Computed values

| Compound | Space group | Method | Energy above the ground-state hull [meV/atom] | Cohesive energy (E_coh) [eV/atom] | DOS at EF [per eV per atom] | Bare electronic specific heat coefficient γ [mJ/(mol K²)] | Theoretical density [g cm⁻³] |
|---|---|---|---|---|---|---|---|
| Ga2La5Ru3 | I213 | DFT-r2SCAN | 0.0 | 4.95 | 0.69 | 16.2 | 7.78 |